Calculated properties

Calculations on Ta₂WSi₆ [C222, orthorhombic] with PET-OMat-S (machine-learned potential) yield a cell volume of 257.9 Å³ and a number of atoms in the cell of 18.
Calculations on HfZrO₂ [P321, trigonal] with DFT (r2SCAN) yield a unit cell volume of 151.9 Å³, a number of formula units Z of 3 and a volume per atom of 12.65 Å³.